Calculated properties

Q: What does r2SCAN+rVV10 give for TlYSe2 (R-3m)?
A: The calculated density is 6.56 g/cm^3 and the cohesive energy Ec is 4.63 eV/atom.
As measured, TlYSe2 (monoclinic) has a density of 6.34 g/cm³ (X-ray).

Task: estimate the r2SCAN+rVV10 result for Li3ZnInSi2 (R3m).
Answer: calculated density 3.76 g/cm^3, energy relative to competing phases 33 meV/atom and cohesive energy Ec 2.94 eV/atom

Q: What does DFT-PBE give for Li2VCl4 (Cmmm)?
A: The calculated density is 2.49 g/cm^3, the energy relative to competing phases is 18 meV/atom and the cohesive energy Ec is 3.62 eV/atom.

Q: What does r2SCAN+rVV10 give for Rb2KTlTe4 (Pm)?
A: The calculated density is 5.22 g/cm^3, the energy relative to competing phases is 14 meV/atom and the cohesive energy Ec is 2.69 eV/atom.

Q: What does r2SCANh give for Ti2Os (P-3m1)?
A: The calculated density is 10.41 g/cm^3.

Task: estimate the r2SCAN+U result for NaMnCl4 (P21/c).
Answer: calculated density 2.55 g/cm^3

Task: estimate the DFT-PBE result for URu2Sn (Fm-3m).
Answer: calculated density 12.64 g/cm^3, cohesive energy Ec 5.96 eV/atom and DOS at EF 1.16 per eV per atom

Task: estimate the r2SCAN+rVV10 result for Sr2Zn2SnN4 (R-3m).
Answer: calculated density 6.46 g/cm^3, energy relative to competing phases 20 meV/atom and cohesive energy Ec 3.81 eV/atom